First-principles data

When the 151Eu Mössbauer parameters of orthorhombic EuYNi2Ge4 (Amm2) is calculated with r²SCAN, the isomer shift against EuF3 (Eu) is -8.3 mm/s, the quadrupole coupling (Eu) is 7.43 mm/s, the field gradient Vzz (Eu) is 5.91 ×10²¹ V/m² and the field gradient's asymmetry (Eu) is 0.32.
We ran r2SCAN+rVV10 on the 151Eu Mössbauer parameters of monoclinic EuLu2Po4 (P2/m) and found that its isomer shift against EuF3 (Eu) is -12.1 mm/s, its quadrupole coupling (Eu) is -5.27 mm/s, its field gradient Vzz (Eu) is -4.20 ×10²¹ V/m² and its field gradient's asymmetry (Eu) is 0.35.